Calculated properties

MACE-MPA-0 (machine-learned potential) run on BaCa2O3 (P-3m1) finished: unit cell volume = 99.07 Å³, number of formula units Z = 1
PBE+U run on CuFeZr2F11 (C2/m) finished: cell volume V (30 atoms) = 443.7 Å³
PET-OMat-S (machine-learned potential) run on Nb2CrRh (P4/mmm) finished: conventional cell volume = 62.26 Å³, number of atoms in the cell = 4
r2SCAN+U run on Cu4GeO6 (C222) finished: unit cell volume (22 atoms) = 248.6 Å³
SevenNet-l3i5 (machine-learned potential) run on MnPtSb (F-43m) finished: unit cell volume (Z = 4) = 242.1 Å³
r2SCAN+rVV10 run on Na2HgO2 (I4/mmm) finished: unit cell volume (Z = 2) = 149.5 Å³, volume per atom = 14.95 Å³
r2SCAN+SOC run on Al2S2Se (Cc) finished: unit cell volume = 466.0 Å³, number of atoms in the cell = 20
r²SCAN run on Ba2TmCu3O6 (P4/mmm) finished: cell volume V = 174.0 Å³, number of formula units Z = 1, volume per atom = 14.50 Å³